According to DD-r2SCANH with spin-orbit coupling, Lu2B4O9 [P-1] has a computed bandgap energy of 9.34 eV.